## Zr₆ZnIn₅ in Cmmm, #65
r²SCAN results
elastic constant (C11): 143 GPa
elastic constant (C12): 77.8 GPa
elastic constant (C13): 83.1 GPa
elastic constant (C22): 142 GPa
elastic constant (C23): 83.8 GPa
elastic constant (C33): 137 GPa

## Mo₂AlC in R3m, #160
r²SCAN results
superconducting gap: 0.048 meV
London penetration depth: 45 nm
coherence length: 1700 nm
Sommerfeld coefficient with phonon enhancement: 5.7 mJ/(K² mol of formula units)
states of both spins at Fermi level: 0.44 per eV per atom
plasma energy: 5.1 eV

## LaCu₂InGe in P4/nmm, #129
r²SCAN results
resistivity times mean free path along worst axis: 20.3 ×10⁻¹⁶ Ω m²

## NH₄CaBr₃ in P2₁, #4
r2SCAN+SOC results
r2SCAN gap with the coupling: 4.99 eV

## K4PbSi2Se6 in C2
r2SCAN+rVV10 results
electrons per atom (filled shells, Se 4p): 4.8
band centre from the valence band top (filled shells, Se 4p): -1.81 eV

## InP(110) (F4̄3m) on a K₂Te(111) (Fm3̄m) substrate, lattice match 2
r2SCAN+rVV10 results
work of separation: 0.261 J/m²
shortest distance across: 2.91 Å
interface dipole: 1.69 eV

## Ca11Mn2N10 in Cm
r²SCAN results
mean electron effective mass: 4.90 electron masses

## Ca₃Th₂PuP₆ in C2/m, #12
r2SCAN+rVV10 results
sizes of spin moments (with spin-orbit coupling, Pu): 4.04 μB

## Mg₄PdAg₅ in C2/m, #12
r²SCAN results
permittivity at 633 nm (ε1): -14
permittivity at 633 nm (ε2): 4.1

## Tl₂BeGeS₄ in I4̄, #82
r²SCAN results
field gradient Vzz (Be): 0.24 ×10²¹ V/m²
field gradient's asymmetry (Be): 0.00
quadrupole coupling size (Be): 0.312 MHz
highest NQR line (Be): 0.156 MHz
field gradient Vzz (Ge): 3.09 ×10²¹ V/m²
field gradient's asymmetry (Ge): 0.00

## V₄Fe in C2/m, #12
r²SCAN results
mean Bader charge (V): 0.24 e
mean Bader charge (Fe): -0.96 e

## Sr₂SeO₅ in I4mm, #107
r²SCAN results
remark: signs depend on the cell's orientation
ions' part of the Pockels coefficient (r33): -2.23 pm/V
ions' part of the Pockels coefficient (r51): 1.89 pm/V
ions' part of the Pockels coefficient (r13): -0.10 pm/V

## Li6MoN4 in P42/nmc, at 300 K
r²SCAN results
lattice thermal conductivity (a): 10 W/(m K)
lattice thermal conductivity (b): 10 W/(m K)
lattice thermal conductivity (c): 9.7 W/(m K)

## VSi₂I₆ in C2/m, #12
r2SCAN+rVV10 results
volume: 33.5 Å³ per atom

## MoSiN2 in P3m1
OFR2 results
density of states within about 0.2 eV of the Fermi level: 0.152 states/eV per atom
mean Fermi velocity: 1.295 10⁵ m/s

## ordered In₀.₅Ga₀.₅BN₂ in Amm2, #38
GGA-PBEsol results
bulk modulus: 232 GPa

## Pb₃Ge₅Se₂Te₆ in Cm, #8, +0.5% strain applied along the [100] axis
GGA-PBEsol results
remark: doubtful: the gap is so narrow that the bands may be inverted
mean electron effective mass: 0.23 electron masses

## LaCoIr in C2/m, #12
r²SCAN results
elastic constant (C11): 201 GPa
elastic constant (C12): 131 GPa
elastic constant (C13): 88.3 GPa
elastic constant (C22): 207 GPa
elastic constant (C23): 88.7 GPa
elastic constant (C33): 163 GPa

## BaIrGe in P4/nmm, #129, -1.5% (001) biaxial strain
HLE17 results
density of states within about 0.2 eV of the Fermi level: 0.786 states/eV per atom

## silicon dioxide (SiO₂) in I4̄2d, #122
Boltzmann equation in the hybrid HSE06 results
share of the lattice thermal conductivity that is tunnelling between modes at 300 K by the Boltzmann equation in HSE06: 7.33 %
ratio of the best direction's lattice thermal conductivity to the worst's at 300 K by the Boltzmann equation in HSE06: 1.04
lattice thermal conductivity in its worst direction at 300 K by the Boltzmann equation in HSE06: 8.37 W/(m K)
mean width of the phonons, as a share of their frequency, in HSE06 at 300 K: 3.5 %
mean lattice thermal conductivity at 300 K by the Boltzmann equation in HSE06: 8.60 W/(m K)
experimental value: SiO2 (amorphous, fused silica): thermal conductivity = 1.4 W/(m K) (bulk)

## KNa₂RuCl₆ in R3, #146
r2SCAN+rVV10 results
volume: 25.0 Å³ per atom

## Na₂Fe(SO₄)F₃ in P2₁/m, #11
r2SCAN+U shifted to the HSE06 gap results
onset of direct absorption at 1 per μm: 3.90 eV
calculated onset above band gap: 0.05 eV
onset of direct absorption at 10 per μm: 4.16 eV
direct absorption at 589 nm: 0.00 per μm
efficiency of an ideal solar cell 0.5 μm thick by direct absorption: 0.1 %

## K₂HgSnSe₄ in I4̄2m, #121, +1.5% (001) biaxial strain
HSE results
calculated band gap: 2.44 eV
experimental value: unstrained K2HgSnSe4 (tetragonal): band gap = 2.01 eV

## Nb₃WTi₂C₆ in P3̄m1, #164
GGA-PBEsol results
elastic constant C33: 538.4 GPa
elastic constant C44: 243.0 GPa
Poisson's ratio (Hill average): 0.224
longitudinal speed of sound in a polycrystal: 8.453 km/s
transverse speed of sound in a polycrystal: 5.040 km/s
elastic Debye temperature: 758.1 K